First-principles data

Zr<sub>5</sub>Ru<sub>4</sub>Zn (P4/mmm, no. 123) by DFT (r2SCAN) → elastic constant (C11) 322 GPa, elastic constant (C12) 100 GPa, elastic constant (C13) 109 GPa, elastic constant (C33) 267 GPa, elastic constant (C44) 71.2 GPa, elastic constant (C66) 72.2 GPa
IGZO (ZnInGaO<sub>4</sub>) (R3m, no. 160), (11-20)-oriented surface, terminated by ZnInGaO<sub>4</sub> over ZnInGaO<sub>4</sub>, from the bulk band edges by hybrid DFT (HSE06) → surface ionization energy 6.96 eV
BaMgF4 (Cmc21), holes by HSE06 + spin-orbit coupling (remark: The holes are so heavy that they may hop rather than move in bands, which the calculation assumes) → Seebeck coefficient at 900 K (doping 1e+18 per cm³) 926 μV/K, Seebeck coefficient at 900 K (doping 1e+19 per cm³) 728 μV/K, Seebeck coefficient at 900 K (doping 1e+20 per cm³) 530 μV/K, Seebeck coefficient at 900 K (doping 1e+21 per cm³) 331 μV/K
ZrV3O9 (Cc) by hybrid DFT (HSE06) → calculated band gap 1.76 eV
InAg<sub>2</sub>Bi (Pm, no. 6), external pressure of 8 GPa by DFT (r2SCAN) → density of states within about 0.2 eV of the Fermi level 0.323 states/eV per atom, mean Fermi velocity 9.056 10⁵ m/s
disodium tetrasulfide (NaS<sub>2</sub>) (I-42d, no. 122) by DFT (r2SCAN) → vibrational free energy (50 K) 35 meV/atom, vibrational free energy (100 K) 30 meV/atom, vibrational free energy (200 K) 10 meV/atom, vibrational free energy (298 K) -20 meV/atom, vibrational free energy (600 K) -154 meV/atom, vibrational free energy (1000 K) -391 meV/atom
Ca<sub>3</sub>Ni (Cmcm, no. 63) by r²SCAN+rVV10 → elastic constant (C44) 10.5 GPa, elastic constant (C55) 18.7 GPa, elastic constant (C66) 15.2 GPa
ZrCr2 on Ge(111) by DFT (r2SCAN) → interface energy -0.18 J/m²